crystal & symmetry & method & volume of the conventional unit cell (Z = 4) [Å³] & volume per atom [Å³] \\
\hline
WSnS$_{4}$ & Imma & PET-OMat-S (machine-learned potential) & 569.0 & 23.71 \\